{"compound": "Zr3GeO8", "space_group": "I-42m, No. 121", "system": "O-site Cl, Wyck. 8i, x/a = 0.21, y/b = 0.21, z/c = 0.41", "method": "r2SCAN with HSE06 band edges", "remark": "further charges may be stable", "number of unpaired electrons (q = +1)": 0.00, "number of unpaired electrons (q = 0)": 1}
{"compound": "PtIn6Ge2O9", "space_group": "Fm-3m, No. 225", "system": "O self-interstitial", "method": "r2SCAN with HSE06 band edges", "number of unpaired electrons (q = +3)": 1, "number of unpaired electrons (q = +2)": 0.00, "number of unpaired electrons (q = +1)": 1, "number of unpaired electrons (q = 0)": 0.00, "number of unpaired electrons (q = -1)": 1, "number of unpaired electrons (q = -2)": 0.00}
{"compound": "La2Pd2O5", "space_group": "P42/m, No. 84", "system": "La-site Zr", "method": "r2SCAN with HSE06 band edges", "remark": "further charges may be stable", "number of unpaired electrons (q = +1)": 0.00, "number of unpaired electrons (q = 0)": 1}
{"compound": "KNaLaNbO5", "space_group": "P4/nmm, No. 129", "system": "Na-site Mg", "method": "r2SCAN with HSE06 band edges", "remark": "further charges may be stable", "number of unpaired electrons (q = +1)": 0.00, "number of unpaired electrons (q = 0)": 1}
{"compound": "SrAu2S2", "space_group": "I41/amd, No. 141", "system": "Au self-interstitial", "method": "r2SCAN+rVV10 with HSE06 band edges", "number of unpaired electrons (q = +1)": 0.00, "number of unpaired electrons (q = 0)": 1, "number of unpaired electrons (q = -1)": 0.00, "number of unpaired electrons (q = -2)": 1, "number of unpaired electrons (q = -3)": 0.00}
{"compound": "Ag2Ti4O9", "space_group": "C2/m, No. 12", "system": "Ag-site Sr, Wyck. 4i, x/a = 0.06, y/b = 0, z/c = 0.16", "method": "r2SCAN with HSE06 band edges", "remark": "further charges may be stable", "number of unpaired electrons (q = +1)": 0.00, "number of unpaired electrons (q = 0)": 1}
{"compound": "indium gallium zinc oxide", "space_group": "R3m, No. 160", "system": "Zn-site K", "method": "r2SCAN with HSE06 band edges", "remark": "further charges may be stable", "number of unpaired electrons (q = 0)": 1, "number of unpaired electrons (q = -1)": 0.00}
{"compound": "3R-MoS2", "space_group": "R3m", "system": "Mo on S's site, site 3a at 0 0 0.25", "method": "r2SCAN+rVV10 with HSE06 band edges", "number of unpaired electrons (q = +1)": 1, "number of unpaired electrons (q = 0)": 2, "number of unpaired electrons (q = -1)": 3}
{"compound": "BaSrZn2O2Se2", "space_group": "P3m1, No. 156", "system": "O-site vacancy, Wyckoff 1c, x = 2/3, y = 1/3, z = 0.45", "method": "r2SCAN with HSE06 band edges", "remark": "further charges may be stable", "number of unpaired electrons (q = +2)": 0.00, "number of unpaired electrons (q = +1)": 1, "number of unpaired electrons (q = 0)": 0.00}
{"compound": "BaSe3", "space_group": "P-421m", "system": "F on Se's site, site 4e at 0.19 0.69 0.48", "method": "r2SCAN+rVV10 with HSE06 band edges", "number of unpaired electrons (q = +1)": 0.00, "number of unpaired electrons (q = 0)": 1, "number of unpaired electrons (q = -1)": 0.00}
{"compound": "Bi3Al5O12", "space_group": "Ia-3d, No. 230", "system": "O-site Cl", "method": "r2SCAN with HSE06 band edges", "number of unpaired electrons (q = +1)": 0.00, "number of unpaired electrons (q = 0)": 1, "number of unpaired electrons (q = -1)": 0.00}
{"compound": "cubic perovskite strontium metasilicate", "system": "Si-site vacancy", "method": "r2SCAN with HSE06 band edges", "number of unpaired electrons (q = +1)": 1, "number of unpaired electrons (q = -1)": 3, "number of unpaired electrons (q = -2)": 2, "number of unpaired electrons (q = -3)": 1, "number of unpaired electrons (q = -4)": 0.00}
{"compound": "barium nitride hydride", "space_group": "R-3m, No. 166", "system": "Ba-site Sr", "method": "r2SCAN with HSE06 band edges", "number of unpaired electrons (q = +4)": 2, "number of unpaired electrons (q = +3)": 1, "number of unpaired electrons (q = +2)": 0.00, "number of unpaired electrons (q = 0)": 0.00}
{"compound": "Sr5P8", "space_group": "C2/m, No. 12", "system": "P-site C, Wyck. 4i, x/a = 0.29, y/b = 0, z/c = 0.74", "method": "r2SCAN+rVV10 with HSE06 band edges", "number of unpaired electrons (q = +2)": 1, "number of unpaired electrons (q = +1)": 0.00, "number of unpaired electrons (q = 0)": 1, "number of unpaired electrons (q = -1)": 0.00}
{"compound": "Sr5CaAl2O8F2", "space_group": "Fmm2, No. 42", "system": "O-site vacancy, crystallographic site 8c, frac. coords. [0, 0.15, 0.48]", "method": "r2SCAN with HSE06 band edges", "remark": "further charges may be stable", "number of unpaired electrons (q = +2)": 0.00, "number of unpaired electrons (q = +1)": 1, "number of unpaired electrons (q = 0)": 0.00}
{"compound": "wolframite-type ScTaO4", "space_group": "P2/c", "system": "Ta on Sc's site", "method": "r2SCAN with HSE06 band edges", "number of unpaired electrons (q = +2)": 0.00, "number of unpaired electrons (q = +1)": 1, "number of unpaired electrons (q = 0)": 2, "number of unpaired electrons (q = -1)": 3, "number of unpaired electrons (q = -2)": 0.00}
{"compound": "zinc gallate", "space_group": "Imma, No. 74", "system": "Zn-site vacancy", "method": "r2SCAN with HSE06 band edges", "remark": "further charges may be stable", "number of unpaired electrons (q = 0)": 0.00, "number of unpaired electrons (q = -1)": 1, "number of unpaired electrons (q = -2)": 0.00}
{"compound": "Ca4Nb2O9", "space_group": "P21/c, No. 14", "system": "O-site vacancy, Wyck. 4e, frac. coords [0.48, 0.21, 0.22]", "method": "r2SCAN with HSE06 band edges", "remark": "further charges may be stable", "number of unpaired electrons (q = +2)": 0.00, "number of unpaired electrons (q = +1)": 1, "number of unpaired electrons (q = 0)": 0.00}
{"compound": "tetragonal bismuth chloride oxide", "space_group": "P4/nmm, No. 129", "system": "Cl-site Se", "method": "r2SCAN+rVV10 with HSE06 band edges", "number of unpaired electrons (q = +3)": 0.00, "number of unpaired electrons (q = +2)": 1, "number of unpaired electrons (q = +1)": 0.00, "number of unpaired electrons (q = 0)": 1, "number of unpaired electrons (q = -1)": 0.00}
{"compound": "Sr3P4", "space_group": "Fdd2, No. 43", "system": "P-site Si, Wyckoff site 16b, x = 0.08, y = 0.5, z = 1.0", "method": "r2SCAN+rVV10 with HSE06 band edges", "number of unpaired electrons (q = +1)": 0.00, "number of unpaired electrons (q = 0)": 1, "number of unpaired electrons (q = -1)": 0.00}
{"compound": "wurtsalt ZnZrN2", "space_group": "P3m1", "system": "N vacancy, site 1c at 2/3 1/3 0.19", "method": "r2SCAN with HSE06 band edges", "remark": "further charges may be stable", "number of unpaired electrons (q = +3)": 0.00, "number of unpaired electrons (q = +2)": 1, "number of unpaired electrons (q = +1)": 0.00, "number of unpaired electrons (q = 0)": 1, "number of unpaired electrons (q = -1)": 0.00, "number of unpaired electrons (q = -2)": 1}
{"compound": "strontianite (strontium carbonate)", "system": "O-site S, crystallographic site 4c, frac. coords. [0.1, 0.25, 0.59]", "method": "r2SCAN with HSE06 band edges", "remark": "further charges may be stable", "number of unpaired electrons (q = +1)": 1, "number of unpaired electrons (q = 0)": 0.00}
{"compound": "Zn2SeS", "space_group": "P3m1, No. 156", "system": "S self-interstitial", "method": "r2SCAN with HSE06 band edges", "number of unpaired electrons (q = +1)": 1, "number of unpaired electrons (q = 0)": 0.00, "number of unpaired electrons (q = -2)": 0.00}
{"compound": "geikielite (magnesium titanate)", "space_group": "R-3, No. 148", "system": "O-site Cl", "method": "r2SCAN with HSE06 band edges", "remark": "further charges may be stable", "number of unpaired electrons (q = +1)": 0.00, "number of unpaired electrons (q = 0)": 1}